DFT results

W4N3 in I4/mmm was studied in DFT (PBEsol), where its unit cell volume (14 atoms) equals 153.1 Å³.
Cu4RuAl5 in P4/mmm was studied in SOGGA11, where its cell volume V (Z = 1) equals 138.5 Å³.
Within r²SCAN+rVV10, ZnK2Po2 in Ibam is found to have a unit cell volume (20 atoms) of 743.4 Å³ and a volume per atom of 37.17 Å³.
BCT-ZnO was studied in CHGNet 0.3.0 (machine-learned potential), where its cell volume (8 atoms) equals 103.3 Å³.
Within r2SCAN meta-GGA, BiAs3O6 in P-1 is found to have a cell volume V of 333.6 Å³ and a number of formula units Z of 2.
D019 InNi3 was studied in DFT-LDA, where its unit cell volume (Z = 2) equals 96.97 Å³ and its volume per atom equals 12.12 Å³.
Within PBE+U, TiSiO4 in C2 is found to have a volume of the unit cell of 414.5 Å³, a number of atoms in the cell of 24 and a volume per atom of 17.27 Å³.
Within r²SCAN+D4, TaTe3 in P2_1/m is found to have a unit-cell volume of 229.6 Å³ and a number of formula units Z of 2.
Within r²SCAN+rVV10, CoCaSi in P4/nmm is found to have a unit cell volume of 112.5 Å³ and a number of atoms in the cell of 6.
Within PBE+U, Fe2SiO4F in C2/c is found to have a unit cell volume (32 atoms) of 391.0 Å³ and a volume per atom of 12.22 Å³.
VLiCl3 in P-3m1 was studied in DFT (PBE), where its unit cell volume equals 317.5 Å³ and its number of atoms in the cell equals 10.
ZnTe in F-43m was studied in r2SCAN meta-GGA, where its cell volume (Z = 4) equals 228.6 Å³.